| Formula | Space group | Case | Theory | Remark | Electron effective mass m* [m0] | measured |
|---|---|---|---|---|---|---|
| NaCl-type CuBr | - | - | r²SCAN | - | 0.34 | CuBr (phase not stated): electron mass = 0.21 m_e (weighted average over directions) |
| HgScPuO6 | P-31c | - | r²SCAN | - | 1.80 | - |
| Tl2IrBr2F4 | C2/m | - | r2SCAN+rVV10 | - | 15.00 | - |
| Na2PuO2Cl4 | C2/m | - | r²SCAN | - | 10.00 | - |
| Li2SrVCl6 | R3 | - | r2SCAN+U | - | 10.00 | - |
| Sr2ZrO2S2 | I4/mmm | - | LDA | doubtful | 0.62 | - |
| C9H14N3O10S3Sm | P-1 | - | r2SCAN+rVV10 | - | 12.00 | - |
| NaBiHf2O6 | Imm2 | - | PBEsol | - | 0.62 | - |
| Rb2LaBiTe3S | Pm | - | LDA | doubtful | 0.22 | - |
| RbTlCl2 | P4/mmm | - | r2SCAN+rVV10 | - | 0.30 | - |
| Li3Y2MnS6 | P-1 | - | r²SCAN | - | 1.40 | - |
| C14H11BrN2O4 | P-1 | - | r2SCAN+rVV10 | - | 7.80 | - |
| DL-alanine (C3H7NO2) | - | - | r2SCAN+rVV10 | - | 6.50 | - |
| CdHgS2 | Pna21 | +1.5% biaxial strain in the (001) plane | r2SCAN+SOC | - | 0.08 | - |
| Ca2PI | R-3m | - | r2SCAN+rVV10 | - | 0.47 | - |
| MgGeP2 | I-42d | - | r2SCAN, over all directions | - | 0.48 | - |
| Sr2ZrGeO6 | Fm-3m | - | r²SCAN | - | 1.20 | - |
| alpha-Ge3N4 | - | - | r²SCAN | - | 0.27 | - |
| C6H2I4 | P21/c | - | rVV10 | doubtful | 1.23 | - |
| Al5Ga3N8 | C222 | +0.75% uniaxial strain along [100] | mBJ | - | 0.37 | - |
| SrCaMn2O6 | I-42m | - | r2SCAN+U | - | 0.46 | - |
| SbOBr | P4/nmm | +3% biaxial strain in the (001) plane | OFR2 | - | 0.34 | - |
| K2ScUTe4 | P2/m | - | r2SCAN+rVV10 | - | 0.54 | - |
| Ca3P6O6N8 | P-3 | - | r²SCAN | - | 1.10 | - |